Q: What does DD-r²SCANH with spin-orbit coupling give for HfSi2O6 in C2/c, No. 15?
A: The excess of the least direct gap over the band gap by DD-r2SCANH is 0.10 eV.

Task: estimate the r²SCAN+U+rVV10 result for CoSbF6 in R3, No. 146.
Answer: formation energy -2.37 eV per atom

Q: What does DFT-r2SCAN give for Au12Ag3V in P4/mmm, No. 123?
A: The nearest neighbours (Au–Au) is 2.86 Å, the nearest neighbours (V–Au) is 2.86 Å and the nearest neighbours (Ag–Au) is 2.91 Å.

Task: estimate the r²SCAN with spin–orbit coupling result for electrons in orthorhombic YF3 in Pnma.
Answer: Seebeck coefficient at 900 K (doping 1e+18 per cm³) -829 μV/K, Seebeck coefficient at 900 K (doping 1e+19 per cm³) -630 μV/K, Seebeck coefficient at 900 K (doping 1e+20 per cm³) -432 μV/K and Seebeck coefficient at 900 K (doping 1e+21 per cm³) -235 μV/K

Q: What does DFT-HSE06 give for a lithium-on-zinc substitution in ZnYAsO in P4/nmm, No. 129?
A: The transition level above valence band (0/-1) is 0.00 eV and the transition level below conduction band (0/-1) is 1.79 eV.

Q: What does DFT-r2SCAN give for MgTiPd in P4/nmm?
A: The mean Bader charge (Mg) is 1.17 e and the mean Bader charge (Pd) is -1.92 e.

Task: estimate the DFT-r2SCAN result for AuPdTeO6 in C2/c, No. 15.
Answer: bulk modulus 119 GPa

Task: estimate the r²SCAN with HSE06 band edges result for a niobium-on-hafnium substitution in HfSrSi3O9 in P-6c2, No. 188.
Answer: transition level above valence band (0/-1) 5.29 eV

Task: estimate the r²SCAN+rVV10 result for the (100) face of Se2S in C2, No. 5 (terminated by Se over S, from the bulk band edges).
Answer: surface ionization energy 5.30 eV

Q: What does DFT-r2SCAN give for GaIn2Pd4Y in R-3m, No. 166?
A: The field gradient Vzz (Ga) is -5.52 ×10²¹ V/m², the field gradient's asymmetry (Ga) is 0.00, the quadrupole coupling size (Ga) is 22.8 MHz and the highest NQR line (Ga) is 11.4 MHz.

Q: What does DFT-r2SCAN give for AgCoLa2N in P4/mmm, No. 123?
A: The magnetic moment is 0.00 μB per atom.

Q: What does DFT-r2SCAN give for La2ScCrS6 in P21/c?
A: The electron effective mass is 0.99 electron masses.

Q: What does r²SCAN+rVV10 give for a cubic SrF2(110)/tetragonal SnO2(100) stack?
A: The work of separation is 0.67 J/m², the shortest distance across is 2.05 Å and the interface dipole is -2.40 eV.

Task: estimate the r²SCAN+U result for VMgF6 in C2/m, No. 12.
Answer: formation energy -3.34 eV per atom

Q: What does DFT-r2SCAN give for a neutral zirconium vacancy defect in AgCu4Zr in F-43m, No. 216 (at the Zr-rich extreme)?
A: The unrelaxed formation energy is 2.85 eV and the change of net moment is 0.0 μB.

Q: What does r²SCAN+rVV10 with HSE06 band edges give for Ga vacancy in C8H14ClGaN6S2 in P-1?
A: The transition level above valence band (0/-1) is 0.80 eV and the transition level below conduction band (0/-1) is 1.47 eV.

Q: What does r²SCAN, on the structure from r²SCAN give for La3Ti2Ge2Si2N11 in P42bc?
A: The electronic permittivity in r2SCAN is 5.96.

Q: What does DFT-HSE06 give for In5GaAs2Sb4 in Pm (+0.5% uniaxial strain along [010])?
A: The calculated band gap is 0.00 eV.

Q: What does a hydrogen-like model (on r²SCAN+rVV10's band mass) give for a fluorine interstitial in CdHg2Te3 in Cc, No. 9 (remark: a hydrogen-like estimate)?
A: The defect's acceptor level, above the valence-band top is 0.02 eV and the defect's deepest level, from the nearer band edge is 0.02 eV.

Q: What does DFT-r2SCAN give for AgY2F7 in R-3m, No. 166?
A: The energy above hull is 64 meV/atom, the cohesive energy is 5.49 eV/atom and the density is 4.76 g/cm³.

Task: estimate the r²SCAN with HSE06 band edges result for a fluorine-on-oxygen substitution in Zn3O9S2 in P2_1/m, No. 11 (Wyckoff site 2e at 0.13, 0.25, 0.01, growth conditions giving the lowest defect formation energy).
Answer: formation energy with Fermi level in mid gap 0.90 eV

Task: estimate the MS-B86bl result for In4Ca9 in I4/m, No. 87.
Answer: calculated band gap 0.00 eV

Task: estimate the DFT-r2SCAN result for Sc2Se2S in C2/m, No. 12.
Answer: formation energy -2.04 eV per atom

Task: estimate the DFT-r2SCAN result for Ga3N2P in C2, No. 5.
Answer: shortest distance between two atoms 1.966 Å

Q: What does HSE06+D3 give for Rb3Li2SiAs3 in C2/m?
A: The formation energy is -0.67 eV per atom.

Task: estimate the GFN1-xTB (tight binding) result for Ga5P4As in I-4m2, No. 119.
Answer: volume 22.8 Å³ per atom

Q: What does DFT-r2SCAN give for AuPd6Rh in P4/mmm, No. 123?
A: The bulk modulus is 185 GPa.

Task: estimate the DFT-r2SCAN result for Zn3BaK2F12 in R-3m, No. 166.
Answer: electrons per atom (filled shells, K 3p) 6.0, band centre from the Fermi level (filled shells, K 3p) -10.40 eV, electrons per atom (filled shells, Ba 5p) 5.9, band centre from the Fermi level (filled shells, Ba 5p) -9.00 eV, electrons per atom (filled shells, Zn 3d) 9.7 and band centre from the Fermi level (filled shells, Zn 3d) -4.38 eV

Q: What does OFR2 give for CoPt2Cu2 in P-3m1 (+1.2% uniaxial strain along [0001])?
A: The density of states within about 0.2 eV of the Fermi level is 0.757 states/eV per atom, the spin polarisation near the Fermi level is -52.43 % and the largest spin moment on one atom is 1.913 μB.

Task: estimate the r²SCAN+rVV10 result for Pbam Ru5Si3(100) on P-6c2 BaTiSi3O9(11-20).
Answer: shortest distance across 1.74 Å and interface dipole -0.87 eV

Task: estimate the r²SCAN+rVV10 result for C7H16AgN3O4 in P-1, No. 2.
Answer: formation energy -0.27 eV per atom

Task: estimate the DFT-r2SCAN result for the Mössbauer signal from 119Sn nuclei in Sn3MgBa4O12 in Im-3m, No. 229.
Answer: isomer shift against CaSnO3 or SnO2 (Sn) 0.08 mm/s, quadrupole splitting (Sn) 0.73 mm/s, field gradient Vzz (Sn) -8.75 ×10²¹ V/m² and field gradient's asymmetry (Sn) 0.00